Computed values

Within HISS, tetragonal AgAlHg$_2$O$_4$ in I$\bar{4}$2m is found to have a mean atomic volume of 14.7 Å^3/atom.
a-Si$_{0.57}$Ge$_{0.43}$O$_2$ was studied in r²SCAN+rVV10 (remark: a learned potential made the glass), where its material density equals 2.796 g/cm3, its tensile modulus equals 56.073 GPa, its cation coordination number (mean) equals 4.010, its bond length averaged over all bonds equals 1.676 Å and its formation energy per atom equals -2.431 eV atom⁻¹.
Within r²SCAN+rVV10, monoclinic BaBrSb in P2$_1$/m is found to have a F$_{vib}$(50 K) of 16 meV atom⁻¹, a F$_{vib}$(100 K) of 8 meV atom⁻¹, a F$_{vib}$(200 K) of -22 meV atom⁻¹, a F$_{vib}$(298 K) of -65 meV atom⁻¹, a F$_{vib}$(600 K) of -240 meV atom⁻¹ and a F$_{vib}$(1000 K) of -533 meV atom⁻¹.
Na3Tl2NiO6 in C2/m was studied in HSE06, where its calculated energy band gap equals 2.11 eV.
rhombohedral NiRhSr$_2$ in R3m was studied in r²SCAN+rVV10, where its plasma frequency equals 2.81 eV, its rms electron group velocity at E$_F$ equals 2.79 ×10⁵ m/s, its ρλ equals 21.5 ×10⁻¹⁶ Ω m², its ħω_p,min equals 2.21 eV, its largest principal plasma frequency equals 3.06 eV and its best-axis ρλ equals 16.2 ×10⁻¹⁶ Ω m².
Within r²SCAN+rVV10, tetragonal Cs$_2$GeI$_4$ in I4/mmm is found to have an electron effective mass for density of states calculations of 0.92 m_e, an effective density of states in the conduction band at 300 K of 2.2e+19 cm⁻³, an energy separation to the next conduction band of 0.00 eV, an effective mass of a hole (m*$_h$) of 0.14 m_e, a m$_{dh}$* of 0.52 m_e and an effective density of states in the valence band at 300 K of 9.3e+18 cm⁻³.
rhombohedral Bi$_2$KO$_6$Sc in R3 was studied in r2SCAN (remark: without LO-TO splitting), where its highest-frequency Γ mode without LO–TO splitting equals 579 1/cm.
cubic H$_2$Ta in Fm$\bar{3}$m was studied in r2SCAN, where its elastic tensor component C$_{11}$ equals 297 GPa, its elastic tensor component C$_{12}$ equals 165 GPa and its elastic tensor component C$_{44}$ equals 86.0 GPa.